Calculated properties

Formula & Space group & Case & Functional & Remark & Seebeck coefficient at 600 K (doping 1e+18 per cm³) [μV/K] & Seebeck coefficient at 600 K (doping 1e+19 per cm³) [μV/K] & Seebeck coefficient at 600 K (doping 1e+20 per cm³) [μV/K] & Seebeck coefficient at 600 K (doping 1e+21 per cm³) [μV/K] \\
\hline
orthorhombic Na$_{5}$MoO$_{4}$N & Cmcm, orthorhombic & mobile holes (h⁺) & r²SCAN+SOC & The holes are so heavy that they may hop rather than move in bands, which the calculation assumes & 864 & 665 & 468 & 275 \\
tetragonal CsSn$_{2}$Br$_{5}$ & I4/mcm, tetragonal & mobile holes (h⁺) & r²SCAN+SOC & - & 769 & 571 & 372 & 174 \\
orthorhombic Ti$_{7}$Sn$_{3}$O$_{20}$ & Cmmm, orthorhombic & electron transport & HSE06+SOC & - & -611 & -414 & -222 & -78 \\
orthorhombic Cd$_{2}$GeP$_{4}$ & Pnma, orthorhombic & mobile holes (h⁺) & r²SCAN+SOC & The undoped crystal's own electrons and holes change the coefficient by 10 μV/K or more up to 10¹⁸ per cm³ at 900 K, and the second set's often at heavier doping and lower temperature too. Those values hang on the gap, and on giving electrons and holes the same relaxation time. r2SCAN usually makes a gap too narrow. HSE06 gives these bands a gap of 1.26 eV & 592 & 396 & 207 & 74 \\
tetragonal zinc tetraphosphide & P4$_{1}$2$_{1}$2, tetragonal & mobile holes (h⁺) & HSE06+SOC & - & 766 & 567 & 368 & 168 \\
rhombohedral Sr$_{2}$O(CN$_{2}$) & R-3m, rhombohedral & mobile holes (h⁺) & r²SCAN+SOC & - & 760 & 562 & 366 & 188 \\
monoclinic K$_{3}$SiTe$_{3}$ & C2/m, monoclinic & electron transport & HSE06+SOC & - & -581 & -384 & -198 & -55 \\
Zr2TiNi4Sb4 & I-42m & holes & HSE06+SOC & - & 578 & 416 & 223 & 100 \\